- GeSb4S7 (space group P21/m), electrons: r²SCAN+SOC maximum power factor per unit relaxation time (PF/τ) at 300 K 5.0 ×10¹⁰ W/(m K² s), maximum power factor per unit relaxation time (PF/τ) at 600 K 9.9 ×10¹⁰ W/(m K² s), maximum power factor per unit relaxation time (PF/τ) at 900 K 15 ×10¹⁰ W/(m K² s)
- SrScPO (space group Pmc21): DFT (LDA) average volume per atom 22.4 Å³/atom
- Cs3HS2O8 (space group C2/m): DFT (r2SCAN) bulk modulus divided by modulus of rigidity 2.19, longitudinal sound velocity 3.10 km s⁻¹, S-wave velocity VS 1.65 km s⁻¹, mean sound velocity vm 1.84 km s⁻¹, Debye temperature 209 K, lower limit of lattice thermal conductivity 0.52 W/m·K
- Sr2Zn2Sb2O (space group P63/mmc), (0001) surface, ending in Zn over Sb, from the bulk band edges: hybrid DFT (HSE06) surface electron affinity χ 3.65 eV